First-principles data

ceria (CeO2) (space group Fm-3m), Sc on Ce's site by DFT (r2SCAN) (remark: the host may rearrange around Sc_Ce(+1)) → metastable transition level above valence band (+1/0) 0.17 eV
zircon-type hafnium(IV) silicate, oxygen–silicon divacancy by DFT (r2SCAN) (remark: the host may rearrange around v_O–v_Si(+1); v_O–v_Si can rearrange into a lower defect) → metastable transition level above valence band (+1/0) 1.76 eV
beta-trisilicon tetranitride (space group P6$_{3}$/m), interstitial O complexed with interstitial O by DFT (r2SCAN) (remark: O_i–O_i can rearrange into a lower defect) → metastable transition level above valence band (-2/-3) 4.09 eV
α-gallium mononitride, missing N atom complexed with interstitial H by DFT (r2SCAN) (remark: the atom fills the vacancy) → metastable transition level above valence band (+2/+1) 1.85 eV
Si2N2O (space group Cmc21), P on Si's site by DFT (r2SCAN) (remark: some electrons of P_Si(-3) may be the host's own) → metastable transition level above valence band (-2/-3) 5.00 eV
zinc-blende indium monophosphide (space group F-43m), interstitial H by DFT (r2SCAN) → metastable transition level above valence band (0/-1) 0.75 eV
beta-Ga2O3 (space group C2/m), interstitial O by PBE0 → metastable transition level above valence band (0/-1) 3.94 eV, metastable transition level above valence band (-1/-2) 3.43 eV
zinc-blende ZnS, Al-on-Zn substitution complexed with interstitial H by DFT (r2SCAN) → metastable transition level above valence band (+2/+1) 1.56 eV, metastable transition level above valence band (+1/0) 0.22 eV
m-zirconium(IV) oxide, C-on-O substitution complexed with a Sr-on-Zr substitution by hybrid DFT (HSE06) → metastable transition level above valence band (-2/-3) 3.98 eV, metastable transition level below conduction band (-2/-3) 1.23 eV, metastable transition level above valence band (-3/-4) 3.78 eV, metastable transition level below conduction band (-3/-4) 1.43 eV